| formula | space group | case | method | remark | formation energy with the Fermi level at midgap [eV] |
|---|---|---|---|---|---|
| BiI₃ | P3̄1m | point defect Cuᵢ, growth conditions giving the lowest defect formation energy | r2SCAN+rVV10 with HSE06 band edges | - | 0.78 |
| ScYRb₂Te₄ | P2/m | point defect Ba_{Rb}, lattice site 1e (0.5, 0.5, 0), growth environment where the defect forms most readily | r2SCAN+rVV10 with HSE06 band edges | - | -0.08 |
| Cu2InGaTe2Se2 | C2 | Se vacancy, in the growth that favours it most | r2SCAN+rVV10 with HSE06 band edges | - | 1.48 |
| Sr₃Ge₂B₆O₁₆ | P1̄ | point defect Be_{B}, 2i site at (0.27, 0.74, 0.3), under the growth conditions most favorable for the defect | r2SCAN with HSE06 band edges | further charges may be stable | -0.20 |
| pyrochlore Pt₂Bi₂O₇ | - | point defect Biᵢ, in equilibrium with the competing phases the host would decompose into | r2SCAN with HSE06 band edges | further charges may be stable | 6.53 |
| CuAgGeSe₃ | Cc | point defect Ni_{Cu}, growth conditions giving the lowest defect formation energy | r2SCAN with HSE06 band edges | - | 0.62 |
| ScY₅N₆ | C2/m | point defect Mg_{Y}, Wyckoff position 4g (0, 0.34, 0), chemical potential limit giving the lowest defect formation energy | r2SCAN with HSE06 band edges | - | 1.23 |
| B1 CaS | - | point defect Na_{Ca}, growth conditions giving the lowest defect formation energy | r2SCAN with HSE06 band edges | further charges may be stable | -0.24 |
| Sn₂Ba₃P₄ | P2₁/c | point defect Ge_{P}, lattice site 4e (0.47, 0.07, 0.28), growth environment where the defect forms most readily | r2SCAN+rVV10 with HSE06 band edges | - | 0.88 |
| Ca₅Si₂N₆ | C2/m | point defect Li_{Ca}, Wyckoff position 4h (0, 0.24, 0.5), at the chemical potential limit most favourable to the defect | r2SCAN with HSE06 band edges | further charges may be stable | 0.26 |
| α-quartz SiO₂ | - | point defect Al_{Si}, growth conditions giving the lowest defect formation energy | r2SCAN with HSE06 band edges | further charges may be stable | 0.38 |
| LaV2O6(IO3) | Pbcm | O vacancy, site 4d at 0.48 1.0 0.25, in equilibrium with the phases into which the crystal would decompose | r2SCAN with HSE06 band edges | - | 1.75 |